r²SCAN gives orthorhombic TaNb5Mo6 [#71] a volume of the unit cell (24 atoms) of 400.4 Å³. r2SCAN+U predicts that monoclinic AgCuMnO4 [#10] has a volume of the unit cell (7 atoms) of 90.79 Å³. GGA-PBEsol predicts that hcp Pd has a volume of the unit cell (2 atoms) of 29.20 Å³ and a volume per atom of 14.60 Å³. MACE-MPA-0 (machine-learned potential) gives Ir2PdNiSi3Ge [Pm] a volume of the unit cell of 115.1 Å³, a number of formula units Z of 1 and a volume per atom of 14.39 Å³.